{"compound": "HfNi2Al2", "space_group": "Pbcm", "method": "DFT-PBE", "volume of the unit cell [Å³]": 287.6, "number of atoms in the cell": 20, "volume per atom [Å³]": 14.38}
{"compound": "HfMoN2", "space_group": "P4/mmm", "method": "DFT-PBEsol", "volume of the unit cell (4 atoms) [Å³]": 42.47}
{"compound": "Cd10SeSTe8", "space_group": "Cm", "method": "PET-MAD-S 1.6 (machine-learned potential)", "unit-cell volume [Å³]": 1340, "number of formula units Z": 2}
{"compound": "BaCa3Al8", "space_group": "R3m", "method": "DFT-r2SCAN", "conventional cell volume (hexagonal axes) [Å³]": 805.3, "number of formula units Z": 3}
{"compound": "Rb2Na2ThTe4", "space_group": "C2/m", "method": "r2SCAN+rVV10", "conventional cell volume (18 atoms) [Å³]": 668.0}
{"compound": "Al3HfRh8", "space_group": "P3m1", "method": "DFT-PBEsol", "cell volume (12 atoms) [Å³]": 181.2}
{"compound": "Sr3CrSbO7", "space_group": "I4mm", "method": "r2SCAN+U", "volume of the conventional unit cell [Å³]": 322.3, "number of atoms in the cell": 24, "volume per atom [Å³]": 13.43}
{"compound": "M'-type YTaO4", "method": "DFT-PBEsol", "volume of the unit cell (12 atoms) [Å³]": 145.3}